Calculated properties

* Cl5 Cu1 K2 (Pnma): r2SCAN+rVV10 cell volume (Z = 4) 777.9 Å³
* Li11TiP5 (Cm): r²SCAN unit-cell volume 521.9 Å³, number of formula units Z 2
* Hf2 N2 O1 (Ibca): r²SCAN volume of the conventional unit cell 1014 Å³, number of formula units Z 16
* V11Co2Rh3 (P-4m2): r²SCAN unit cell volume 206.9 Å³, number of atoms in the cell 16
* Al2 Te2 Y5 (Cmce): r2SCAN+rVV10 unit-cell volume (36 atoms) 975.6 Å³
* Al1 Fe2 Sm1 (Pmma): r²SCAN unit cell volume 143.0 Å³, number of atoms in the cell 8, volume per atom 17.88 Å³
* I1 K1 Ni2 O6 (R3): HSE06 (remark: not the ground state) cell volume (hexagonal axes) 364.2 Å³, number of formula units Z 3, volume per atom 12.14 Å³
* Ge1 O8 Si3 (Imm2): rigid-ion Morse (force field) conventional cell volume 413.9 Å³, number of atoms in the cell 48, volume per atom 8.623 Å³